When the Mössbauer signal from 193Ir nuclei in CuIr3Sr2Sb4 (space group P-4m2) is calculated with DFT-r2SCAN, the mean isomer shift against Ir metal is -0.26 mm/s.

We ran DFT-r2SCAN on the Mössbauer signal from 193Ir nuclei in SnZn5Ir6 (space group Immm) and found that its mean isomer shift against Ir metal is -1.29 mm/s.